Q: What does r²SCAN with HSE06 band edges give for a substitutional Se impurity at the P site (SeP) in strontium phosphide (Sr<sub>3</sub>P<sub>14</sub>) (space group P2<sub>1</sub>/c, #14) (4e (0.43, 0.55, 0.82)) (remark: further charges may be stable)?
A: The unpaired electrons (charge +1) is 0.00, the unpaired electrons (charge 0) is 1 and the unpaired electrons (charge -1) is 0.00.

Task: estimate the r²SCAN+rVV10 with HSE06 band edges result for a S vacancy (VS) in S5 Se1 Sr6 (space group C2/m, #12) (on the 4g position, fractional coordinates 0, 0.33, 0) (remark: further charges may be stable).
Answer: unpaired electrons (charge +2) 0.00, unpaired electrons (charge +1) 1 and unpaired electrons (charge 0) 0.00

Q: What does r²SCAN with HSE06 band edges give for a substitutional Si impurity at the Al site (SiAl) in spinel zinc aluminum sulfide?
A: The unpaired electrons (charge +1) is 0.00, the unpaired electrons (charge 0) is 1 and the unpaired electrons (charge -1) is 0.00.

Task: estimate the r²SCAN with HSE06 band edges result for a substitutional Nb impurity at the Zr site (NbZr) in lead zirconium oxide (space group Pbam, #55).
Answer: unpaired electrons (charge +1) 0.00, unpaired electrons (charge 0) 1, unpaired electrons (charge -1) 0.00, unpaired electrons (charge -2) 1 and unpaired electrons (charge -3) 0.00

Q: What does r²SCAN with HSE06 band edges give for Mn on Pd's site in La2Pd2O5 (space group P42/m)?
A: The unpaired electrons (charge +1) is 4 and the unpaired electrons (charge 0) is 3.

Q: What does r²SCAN+rVV10 with HSE06 band edges give for a S vacancy (VS) in Ag1 K5 O2 S1 (space group P4/mmm, #123) (remark: further charges may be stable)?
A: The unpaired electrons (charge +2) is 0.00, the unpaired electrons (charge +1) is 1 and the unpaired electrons (charge 0) is 0.00.

Task: estimate the r²SCAN with HSE06 band edges result for a substitutional N impurity at the O site (NO) in bismuth(III) selenite (space group P2<sub>1</sub>/c, #14) (4e (0.49, 0.03, 0.3)).
Answer: unpaired electrons (charge +1) 2, unpaired electrons (charge 0) 1 and unpaired electrons (charge -1) 0.00

Task: estimate the r²SCAN with HSE06 band edges result for a substitutional N impurity at the O site (NO) in yttrium molybdate (space group Pba2, #32) (Wyckoff 4c, x = 0.01, y = 0.37, z = 0.43).
Answer: unpaired electrons (charge +1) 2, unpaired electrons (charge 0) 1 and unpaired electrons (charge -1) 0.00

Task: estimate the r²SCAN+rVV10 with HSE06 band edges result for a substitutional Si impurity at the P site (SiP) in wurtzite indium(III) phosphide (space group P6<sub>3</sub>mc, #186).
Answer: unpaired electrons (charge 0) 1 and unpaired electrons (charge -1) 0.00

Task: estimate the r²SCAN+rVV10 with HSE06 band edges result for the Te self-interstitial (Te<sub>i</sub>) in chalcopyrite silver aluminium telluride (remark: further charges may be stable).
Answer: unpaired electrons (charge +2) 0.00, unpaired electrons (charge +1) 1, unpaired electrons (charge 0) 0.00 and unpaired electrons (charge -2) 0.00

Q: What does r²SCAN+rVV10 with HSE06 band edges give for a Sn vacancy (VSn) in magnesium mercury tin phosphide (MgHgSn<sub>2</sub>P<sub>4</sub>) (space group I-4, #82) (Wyckoff 2d, x = 0, y = 0.5, z = 0.75)?
A: The unpaired electrons (charge +2) is 0.00, the unpaired electrons (charge +1) is 1 and the unpaired electrons (charge 0) is 0.00.

Task: estimate the r²SCAN with HSE06 band edges result for a Ta antisite on the Na site (TaNa) in sodium tantalum oxide (NaTa<sub>3</sub>O<sub>8</sub>) (space group Ibam, #72) (remark: further charges may be stable).
Answer: unpaired electrons (charge +4) 0.00 and unpaired electrons (charge +3) 1